Computed values

Compound  Space group  Method  Largest longitudinal e [C/m²]  Largest longitudinal d [pC/N]  Largest shear d [pC/N]  Size of hydrostatic d [pC/N]  Largest longitudinal g [mV m/N]  Largest thickness coupling k2 [%]
MoCu2Te4  I-42m  r2SCAN+rVV10 and r2SCAN  0.05  2.4  7.0  0.0  21.4  0.0
LiSiBO4  I-4  r²SCAN  0.37  2.1  6.1  0.0  39.2  1.1
Hg3K2Ge2S8  C2  r2SCAN+rVV10 and r2SCAN  0.13  4.7  9.0  1.3  58.3  0.5
Pr2Be2GeO7  P-421m  r²SCAN  0.24  1.5  2.6  0.0  15.1  0.2